DFT results

When In(O2)F4 (No. 12) is calculated with r2SCAN+rVV10 shifted to the HSE06 gap, the refractive index at 589 nm in a direction 21° from the a axis is 1.63, the refractive index for 589 nm light polarised parallel to the b-axis is 2.05 and the 589 nm refractive index for polarization 28° off the c-axis is 2.79.

We ran r2SCAN meta-GGA on PtCuAg2 intermetallic (No. 25) and found that its partial DOS of Pt 5d states at EF per eV and Pt atom is 0.32, its partial DOS of Cu 3d states at EF per eV and Cu atom is 0.15 and its partial DOS of Ag 4d states at EF per eV and Ag atom is 0.045.

When a chemically disordered alloy of Ti0.267Hf0.733N (No. 225) is calculated with r2SCAN meta-GGA, the ΔE_mix is 13.7 meV per atom, the interaction parameter Ω is 0.140 eV per shared site, the ρ is 11.78 g/cm^3 and the deviation from Vegard's law, (V − V_Vegard)/V_Vegard is 1.1 %.

When As2Se2S (No. 166) is calculated with r2SCAN+rVV10, the E_exfol is 20.3 meV/Å^2, the energy of exfoliation is 49 meV per atom, the IE (monolayer) is 5.47 eV and the monolayer EA is 4.47 eV.